Simulation summary

r2SCAN predicts that RbPd3TlPb4 (space group P6/mmm) has a unit cell volume (9 atoms) of 257.3 Å³.
r2SCAN+rVV10 predicts that chalcopyrite CdSnSb2 has a volume of the unit cell (Z = 4) of 550.6 Å³ and a volume per atom of 34.41 Å³.